Compound & Symmetry & Theory & Remark & Total spin moment per formula unit [μB] \\
\hline
Ni3P & Pm-3m & PBE & - & 0.00 \\
GeCrTe$_3$ & R$\bar{3}$ & PBEsol & - & 2.99 \\
Mn$_3$Fe$_9$O$_{16}$ & P2 & HSE06 & - & 19.00 \\
DyZnAl & P$\bar{6}$2m & PBEsol & another spin order may be lower & 4.84 \\